{"formula": "T′-Nd2CuO4", "xc": "revPBE", "unit cell volume [Å³]": 200.1, "number of formula units Z": 2}
{"formula": "Lu3HfPd4", "sg": "Cm", "xc": "PET-OMat-S (machine-learned potential)", "unit cell volume (Z = 2) [Å³]": 327.1, "volume per atom [Å³]": 20.45}